Calculated properties

## Nb$_{3}$SiN (Cmcm, no. 63)
PBEsol+DMFT results
coefficient of the T-linear term in the electronic heat capacity: 5.770 mJ/(mol K²)

## Zr6FeZn (C2/m)
r2SCAN results
energy above the convex hull: 113 meV/atom
cohesive energy per atom: 5.04 eV atom⁻¹
DOS at E$_{F}$: 0.78 per eV per atom
unrenormalized Sommerfeld coefficient γ$_{0}$: 14.80 mJ/(mol K²)
mass per unit volume: 6.82 g cm⁻³

## ZnRh$_{5}$Sc$_{2}$Ge$_{2}$ (P4/mbm, no. 127)
r2SCAN results
energy above the convex hull: 63 meV/atom
cohesive energy per atom: 5.24 eV atom⁻¹
DOS at E$_{F}$: 0.19 per eV per atom
unrenormalized Sommerfeld coefficient γ$_{0}$: 4.4 mJ/(mol K²)
mass per unit volume: 8.77 g cm⁻³

## In$_{3}$PdMg$_{3}$ (P6$_{3}$/mmc, no. 194)
r2SCAN results
energy above the convex hull: 64 meV/atom
cohesive energy per atom: 2.60 eV atom⁻¹
DOS at E$_{F}$: 0.31 per eV per atom
unrenormalized Sommerfeld coefficient γ$_{0}$: 5.11 mJ/(mol K²)
mass per unit volume: 5.85 g cm⁻³

## 1T-vanadium ditelluride (VTe2), +3% biaxial strain in the (0001) plane
PBEsol+DMFT results
coefficient of the T-linear term in the electronic heat capacity: 20.367 mJ/(mol K²)

## La4GeBiS2 (P2/m)
r2SCAN+rVV10 results
energy above the convex hull: 72 meV/atom
cohesive energy per atom: 5.48 eV atom⁻¹
DOS at E$_{F}$: 0.31 per eV per atom
unrenormalized Sommerfeld coefficient γ$_{0}$: 5.84 mJ/(mol K²)
mass per unit volume: 6.35 g cm⁻³
ΔH$_{f}$ (incl. SOC): -1.768 eV atom⁻¹

## cristobalite-type boron phosphate (BPO4), element: B
r2SCAN, harmonic results
upper edge divided by lower edge of the lowest-frequency gap in the r2SCAN phonon spectrum (set to 1 without a gap): 1.01
phonon zero-point energy computed with the r2SCAN functional: 120.9 meV/atom
r2SCAN vibrational entropy at 298 K: 60.6 J/(mol K)
centroid of the B-projected phonon DOS calculated with r2SCAN: 842 cm⁻¹
r²SCAN average force constant of boron: 498 N/m
one-dimensional root-mean-square displacement of boron at 0 K from r2SCAN: 0.0501 angstrom

## ZnAl$_{2}$Se$_{4}$ (zinc aluminum selenide) (Fd$\bar{3}$m, no. 227)
r2SCAN, harmonic results
upper edge divided by lower edge of the lowest-frequency gap in the r2SCAN phonon spectrum (set to 1 without a gap): 1.06
phonon zero-point energy computed with the r2SCAN functional: 34.7 meV/atom
r2SCAN vibrational entropy at 298 K: 218.4 J/(mol K)